Simulation summary

* Tl4La3YS8 in R-3m: r²SCAN+rVV10 distance to the convex hull 17 meV/atom, E_coh 4.92 eV/atom, calculated density 5.84 g/cm³, ΔEf with SOC -1.690 eV/atom
* C5H13Cl3N2Zn in P21, No. 4, under 8 GPa: rVV10 computed lowest direct band-gap energy E_dir 5.266 eV